Calculated properties

[DFT-r2SCAN] Ru3RhGe4 (ruthenium rhodium germanide) (space group R3): volume of the unit cell (hexagonal axes) = 345.8 Å³, number of atoms in the cell = 24